Calculated properties

With TASK, we obtain for vanadium at the Si position in Na2CdSiSe4 (No. 82) (substituted fraction x = 1/4) a net spin moment of the cell of 0.990 μB and a largest spin moment on one atom of 1.336 μB.

Calculations on MnZrS4 (No. 10) with r²SCAN+rVV10 yield an elastic constant (C46) of -4.1 GPa.

Calculations on F at the O position (FO) in La2Zr2O7 (No. 12) (Wyckoff position 2c at (0, 0, 0.5)) with r²SCAN with HSE06 band edges (remark: further charges may be stable) yield a transition level above valence band (+1/0) of 4.90 eV and a transition level below conduction band (+1/0) of 0.74 eV.

With r2SCAN meta-GGA, we obtain for MgMn5Se6 (C2/m) a rms displacement at 298 K (Se, a) of 0.092 Å, a rms displacement at 298 K (Se, b) of 0.091 Å and a rms displacement at 298 K (Se, c) of 0.092 Å.

With r²SCAN+D4+SOC, we obtain for Na3Ca3AsSb2 (No. 189) a volume of 27 Å³ per atom.

Calculations on FeRhAl2 (No. 123) with r2SCAN meta-GGA yield a largest atomic moment of 2.21 μB and a lead of parallel spins over the best other order of -47 meV per magnetic atom.

With r²SCAN+rVV10 with HSE06 band edges, we obtain for Si at the vanadium position (Si_V) in β-V2O5 (Wyckoff position 2e at (0.2, 0.25, 0.4)) an emission width at 300 K (electron capture at charge 0) of 0.66 eV.

Calculations on a film of tetragonal NdOBr (001) on B1 MgO (100) with r²SCAN+rVV10 yield a work of separation of 0.291 J/m², a shortest distance across of 3.08 Å and an interface dipole of -0.230 eV.

Calculations on ScCu4In (No. 216) with r2SCAN meta-GGA yield a reflectance (450 nm) of 58 %, a reflectance (550 nm) of 68 %, a reflectance (633 nm) of 76 % and a reflectance (650 nm) of 76 %.

Calculations on Cs3Cu2I5 (Pnma) with r²SCAN+rVV10 yield a mean Bader basin volume (Cs) of 40.0 Å³, a mean Bader basin volume (Cu) of 16.0 Å³ and a mean Bader basin volume (I) of 51.5 Å³.

Calculations on Ce2N2Se (No. 164) with PET-OMat-S (machine-learned potential) yield a lowest optical phonon at the zone centre (negative if imaginary) of 112.8 cm⁻¹.

Calculations on RhPt4 (No. 87) with r2SCAN meta-GGA yield a magnetisation of 0.37 T and a spin polarisation at Fermi level of 6 %.

Calculations on interstitial H in BaGeSiS4 (P21/m) with HSE06 hybrid DFT yield a transition level above valence band (+1/-1) of 1.91 eV and a transition level below conduction band (+1/-1) of 1.48 eV.

With HSE06 hybrid DFT, we obtain for AlSi4C4N (No. 26) a computed band gap of 3.3 eV.

Calculations on TlCuPu2S4 (No. 63) with r2SCAN meta-GGA yield a sizes of spin moments (with spin-orbit coupling, Pu) of 4.53 μB.

With r²SCAN+rVV10, we obtain for C10H8Ag3ClN2O4S2 (No. 15) a mean Bader charge (Cl) of 3.26 e.

Calculations on a-Si0.95Sr0.05O0.818N0.755 with r²SCAN+rVV10 (remark: a learned potential made the glass) yield a harmonic heat capacity (500 K) of 0.913 J/(g K) and a harmonic heat capacity (600 K) of 0.977 J/(g K).

Calculations on B-Ta2O5 (-1% biaxial strain parallel to (100)) with DFT (PBEsol) yield a hole mass (harmonic mean over directions) of 3.808 m_e, an energy relative to the unstrained cell of 2.398 meV/atom and a mean in-plane stress, positive in tension of -2.846 GPa.

With r2SCAN meta-GGA, we obtain for CoNi3Be4 (No. 229) a formation energy of -0.4 eV per atom.

With PET-OMat-S (machine-learned potential), we obtain for HfNiCuIn (F-43m) (-2% biaxial strain in the (001) plane) (remark: without LO-TO splitting) a highest zone-center phonon frequency of 184 cm⁻¹.

Calculations on Ge2AsS2 (No. 12) with HSE06+SOC yield a undoped Seebeck coefficient with scattering by density of states (300 K) of 2 μV/K, a undoped Seebeck coefficient with scattering by density of states (600 K) of 4 μV/K and a undoped Seebeck coefficient with scattering by density of states (900 K) of 5 μV/K.

With r2SCAN meta-GGA, we obtain for AgBi4F13 (No. 82) an electrons per atom (filled shells, Ag 4d) of 9.9, a band centre from the valence band top (filled shells, Ag 4d) of -0.29 eV, an electrons per atom (filled shells, Bi 6s) of 1.9, a band centre from the valence band top (filled shells, Bi 6s) of -8.06 eV, an electrons per atom (filled shells, Bi 6p) of 1.0 and a band centre from the valence band top (filled shells, Bi 6p) of -4.89 eV.

With r²SCAN+rVV10, we obtain for K2As3 (No. 69) a distance to the next valence band of 0.74 eV.

Calculations on Pt8Cu2Sn (C2/m) with r2SCAN meta-GGA yield a states at the Fermi level of 0.75 per eV per atom.